First-principles data

According to r2SCAN, cubic ErAu2In (Fm-3m, no. 225) has a cell volume V (16 atoms) of 332.8 Å³.